According to MACE-MPA-0+D3(BJ) (machine-learned potential), In5AlN6 in P31m, no. 157 has a conventional cell volume of 176.7 Å³, a number of atoms in the cell of 12 and a volume per atom of 14.72 Å³.
According to DFT-r2SCAN, VWN in P4/nmm, no. 129 has a conventional cell volume (Z = 2) of 66.33 Å³.